- orthorhombic KBa₂PaS₅ (potassium barium protactinium sulfide) in Immm, #71: r2SCAN+rVV10 nearest-neighbour bond length d(Pa–S) 2.58 Å, nearest-neighbour bond length d(Ba–S) 3.08 Å, nearest-neighbour bond length d(K–S) 3.77 Å
- monoclinic Rb₃Y₂ScSe₆ (rubidium yttrium scandium selenide) in C2/m, #12: r2SCAN+rVV10 nearest-neighbour bond length d(Sc–Se) 2.76 Å, nearest-neighbour bond length d(Y–Se) 2.87 Å, nearest-neighbour bond length d(Rb–Se) 3.36 Å
- monoclinic C₁₀H₁₄O₂ in P2₁/c, #14: r2SCAN+rVV10 nearest-neighbour bond length d(C–H) 1.08 Å, nearest-neighbour bond length d(C–O) 1.37 Å, shortest C–C distance 1.39 Å
- monoclinic AgMgNiF₆ (silver magnesium nickel fluoride) in C2/c, #15: r2SCAN+U nearest-neighbour bond length d(Mg–F) 1.93 Å, nearest-neighbour bond length d(Ni–F) 1.96 Å, nearest-neighbour bond length d(Ag–F) 2.13 Å
- FePa(PO4)2 in P-1: r2SCAN+U nearest-neighbour bond length d(P–O) 1.53 Å, nearest-neighbour bond length d(Fe–O) 2.09 Å, nearest-neighbour bond length d(Pa–O) 2.40 Å
- monoclinic ZrTe₂S₆ in C2/m, #12: r2SCAN+rVV10 nearest-neighbour bond length d(Zr–S) 2.57 Å, nearest-neighbour bond length d(Te–S) 2.61 Å
- hexagonal YInO₃ (yttrium indate) in P6₃/mmc, #194: r2SCAN nearest-neighbour bond length d(In–O) 2.10 Å, nearest-neighbour bond length d(Y–O) 2.32 Å
- cubic intermetallic CaPdPtIn in F4̄3m, #216: r2SCAN nearest-neighbour bond length d(Ca–Pd) 2.91 Å, nearest-neighbour bond length d(Ca–Pt) 2.91 Å, nearest-neighbour bond length d(Pd–In) 2.91 Å
- YIn2PuSe4 in P2/m: r2SCAN+rVV10 nearest-neighbour bond length d(Y–Se) 2.87 Å, nearest-neighbour bond length d(Pu–Se) 2.92 Å, nearest-neighbour bond length d(In–Se) 3.23 Å
- rhombohedral Ba₄Rh₃NbO₁₂ (barium rhodium niobium oxide) in R3̄m, #166: r2SCAN nearest-neighbour bond length d(Nb–O) 1.99 Å, nearest-neighbour bond length d(Rh–O) 2.01 Å, nearest-neighbour bond length d(Ba–O) 2.78 Å
- Rb3EuV2O8 in P-3m1: r2SCAN nearest-neighbour bond length d(V–O) 1.65 Å, nearest-neighbour bond length d(Eu–O) 2.31 Å, nearest-neighbour bond length d(Rb–O) 2.72 Å
- monoclinic Li₃MnPu₂Se₆ (lithium manganese plutonium selenide) in C2/m, #12: r2SCAN nearest-neighbour bond length d(Mn–Se) 2.74 Å, nearest-neighbour bond length d(Li–Se) 2.78 Å, nearest-neighbour bond length d(Pu–Se) 2.86 Å